First-principles data

Q: What does r2SCAN give for TiPtAuAl (space group F-43m, cubic)?
A: The dip position in the reflection spectrum is 460 nm and the R at the reflectance dip is 39 %.